Calculated properties

| Formula | Space group | Method | Clamped-film sensing figure of merit [GV/m] |
|---|---|---|---|
| chromium(III) metaphosphate | Cc, No. 9 | derived from Berry phases under strain for piezoelectricity (r2SCAN+U, with HSE06's ε∞) | 2.0 |